Simulation summary

| Formula | Symmetry | Functional | Result |
|---|---|---|---|
| SbGa2P3 | I-4m2 | PBEsol | unit-cell volume 275.7 Å³; number of atoms in the cell 12 |
| As4Cd2GeSn | P1, No. 1 | PET-OMat-S (machine-learned potential) | unit cell volume 452.5 Å³; number of formula units Z 2 |
| Ag3Au3Sn2 | Pmm2, No. 25 | revPBE | cell volume V (Z = 1) 165.9 Å³; volume per atom 20.74 Å³ |
| MoNi7 | P-6m2, No. 187 | HISS | cell volume V 86.46 Å³; number of formula units Z 1 |
| Sr2ZrTiO6 | I4/m | rigid-ion Morse (force field) | volume of the conventional unit cell (20 atoms) 262.0 Å³; volume per atom 13.10 Å³ |
| V6O13 | Cm | r2SCAN | volume of the conventional unit cell (Z = 2) 441.2 Å³ |
| Ag2TaNbO6 | R3 | PBEsol | cell volume V (hexagonal axes, 30 atoms) 359.1 Å³ |
| CdSe4TeZn4 | R3m, No. 160 | r2SCAN | unit cell volume (hexagonal axes, 30 atoms) 749.1 Å³ |
| HfN6Zr5 | P-62m, No. 189 | r²SCAN+D3(BJ) | unit-cell volume (Z = 1) 156.1 Å³; volume per atom 13.01 Å³ |
| Ga4InP5 | R3m, No. 160 | r²SCAN+SOC | conventional cell volume (hexagonal axes) 639.2 Å³; number of formula units Z 3 |
| GePd2Si | P4/mmm, No. 123 | PBE | conventional cell volume (4 atoms) 60.60 Å³; volume per atom 15.15 Å³ |
| Hg3Mg4Se7 | R3, No. 146 | HSE06 | conventional cell volume (hexagonal axes) 1160 Å³; number of formula units Z 3 |
| CeNiSi2 | Cmcm, No. 63 | PBE | conventional cell volume 271.8 Å³; number of formula units Z 4 |
| B2 TmMg | Pm-3m | r2SCAN | volume of the unit cell (Z = 1) 52.54 Å³ |
| CuF6LiSr | P312, No. 149 | PBEsol | cell volume V (Z = 1) 118.0 Å³ |
| anti-CdCl2-type dicesium oxide | R-3m, No. 166 | vdW-DF3-opt2 | volume of the unit cell (hexagonal axes, 9 atoms) 290.8 Å³ |
| caesium hexafluorozirconate | P-3m1, No. 164 | r2SCAN | volume of the unit cell (9 atoms) 176.6 Å³ |
| L10 platinum manganese | - | HSE06 | volume of the conventional unit cell 30.47 Å³; number of formula units Z 1 |
| anti-CdI2-type disilver oxide | - | SevenNet-l3i5 (machine-learned potential) | conventional cell volume 44.60 Å³; number of formula units Z 1 |
| Cs3ScF6 | Fm-3m | PBEsol | cell volume (Z = 4) 873.2 Å³ |
| Pt2Ag | I4/mmm | r2SCAN | unit-cell volume (6 atoms) 95.43 Å³ |
| AlIr2SiSr2 | P4mm, No. 99 | MACE-MPA-0 (machine-learned potential) | volume of the unit cell (Z = 1) 145.3 Å³; volume per atom 24.22 Å³ |
| NbPt4Se10 | C2/m | r²SCAN+rVV10 | unit-cell volume 666.9 Å³; number of atoms in the cell 30 |
| metallic silver | R-3m, No. 166 | PBEsol | cell volume (hexagonal axes, 9 atoms) 149.8 Å³; volume per atom 16.65 Å³ |
| stannous sulfide | P4/nmm, No. 129 | rev-vdW-DF2 | unit-cell volume 100.6 Å³; number of formula units Z 2 |
| InBr3 | C2/m | PET-OMATPES (a learned potential that was trained on r²SCAN), at its own relaxed structure and not DFT's | conventional cell volume 528.8 Å³; number of atoms in the cell 16 |
| Cu5Ge | C2/m, No. 12 | MACE-MPA-0 (machine-learned potential) | unit cell volume (12 atoms) 150.2 Å³; volume per atom 12.51 Å³ |
| BaCa4Se2Te3 | Cm, No. 8 | PBEsol | conventional cell volume (20 atoms) 614.8 Å³; volume per atom 30.74 Å³ |
| lanthanum oxide nitrate | Pmmn, No. 59 | r²SCAN+D4 | volume of the unit cell 153.4 Å³; number of formula units Z 2 |
| Ag2PtTi | P21/m, No. 11 | r2SCAN | volume of the conventional unit cell 131.3 Å³; number of formula units Z 2 |
| Al2CaP2 | P63/mmc, No. 194 | r²SCAN+rVV10 | volume of the unit cell (10 atoms) 211.4 Å³ |
| PmAsO4 | I41/amd | r2SCAN | unit cell volume (24 atoms) 337.2 Å³ |